When triclinic C$_{26}$H$_{20}$N$_{2}$S$_{6}$ (space group P-1) is calculated with r2SCAN+rVV10 shifted to the HSE06 gap, the onset of direct absorption at 10 per μm is 1.76 eV, the direct absorption at 589 nm is 24 per μm and the efficiency of an ideal solar cell 0.5 μm thick by direct absorption is 21.8 %.
When cubic Cs$_{2}$RbAsCl$_{6}$ (space group Fm-3m) is calculated with r2SCAN+rVV10 shifted to the HSE06 gap, the onset of direct absorption at 10 per μm is 4.44 eV, the direct absorption at 589 nm is 0.00 per μm and the efficiency of an ideal solar cell 0.5 μm thick by direct absorption is 0.0 %.
When Fr2NaTlF6 (space group Fm-3m) is calculated with r2SCAN shifted to the HSE06 gap + spin-orbit coupling, the onset of direct absorption at 10 per μm is 6.04 eV, the direct absorption at 589 nm is 0.00 per μm and the efficiency of an ideal solar cell 0.5 μm thick by direct absorption is 0.0 %.
We ran r2SCAN+rVV10 shifted to the HSE06 gap on cubic Tl$_{6}$CdCl$_{8}$ (space group Fm-3m) and found that its onset of direct absorption at 10 per μm is 4.25 eV, its direct absorption at 589 nm is 0.00 per μm and its efficiency of an ideal solar cell 0.5 μm thick by direct absorption is 1.9 %.
When triclinic C$_{14}$H$_{16}$N$_{2}$O (space group P-1) is calculated with r2SCAN+rVV10 shifted to the HSE06 gap, the onset of direct absorption at 10 per μm is 3.36 eV, the direct absorption at 589 nm is 0.00 per μm and the efficiency of an ideal solar cell 0.5 μm thick by direct absorption is 2.2 %.
We ran r2SCAN+rVV10 shifted to the HSE06 gap on cubic Fr$_{2}$AgScCl$_{6}$ (space group Fm-3m) and found that its onset of direct absorption at 10 per μm is 5.04 eV, its direct absorption at 589 nm is 0.00 per μm and its efficiency of an ideal solar cell 0.5 μm thick by direct absorption is 0.0 %.
When cubic RbAlO$_{2}$ (space group Fd-3m) is calculated with r2SCAN shifted to the HSE06 gap, the onset of direct absorption at 10 per μm is 7.30 eV, the direct absorption at 589 nm is 0.00 per μm and the efficiency of an ideal solar cell 0.5 μm thick by direct absorption is 0.0 %.
When RaS (space group Fm-3m) is calculated with r2SCAN+rVV10 shifted to the HSE06 gap, the onset of direct absorption at 10 per μm is 3.79 eV, the direct absorption at 589 nm is 0.00 per μm and the efficiency of an ideal solar cell 0.5 μm thick by direct absorption is 2.2 %.
We ran r2SCAN+rVV10 shifted to the HSE06 gap on C32H16Cl2N8Sn (space group P-1) and found that its onset of direct absorption at 10 per μm is 1.38 eV.
We ran r2SCAN shifted to the HSE06 gap on cubic Fr$_{2}$NaAsF$_{6}$ (space group Fm-3m) and found that its onset of direct absorption at 10 per μm is 6.08 eV, its direct absorption at 589 nm is 0.00 per μm and its efficiency of an ideal solar cell 0.5 μm thick by direct absorption is 0.0 %.
We ran r2SCAN shifted to the HSE06 gap on Cd2Nb2O7 (space group Fd-3m) and found that its onset of direct absorption at 10 per μm is 4.72 eV, its direct absorption at 589 nm is 0.00 per μm and its efficiency of an ideal solar cell 0.5 μm thick by direct absorption is 0.0 %.
We ran r2SCAN shifted to the HSE06 gap on cubic Sr$_{2}$GaVO$_{6}$ (space group Fm-3m) and found that its onset of direct absorption at 10 per μm is 3.51 eV, its direct absorption at 589 nm is 0.00 per μm and its efficiency of an ideal solar cell 0.5 μm thick by direct absorption is 4.5 %.
We ran r2SCAN+rVV10 shifted to the HSE06 gap on cubic Li$_{3}$TaS$_{4}$ (space group P-43m) and found that its onset of direct absorption at 10 per μm is 4.54 eV, its direct absorption at 589 nm is 0.00 per μm and its efficiency of an ideal solar cell 0.5 μm thick by direct absorption is 0.0 %.
We ran r2SCAN+U+rVV10 shifted to the HSE06 gap on cubic perovskite TlMnCl$_{3}$ and found that its onset of direct absorption at 10 per μm is 5.65 eV, its direct absorption at 589 nm is 0.00 per μm and its efficiency of an ideal solar cell 0.5 μm thick by direct absorption is 0.0 %.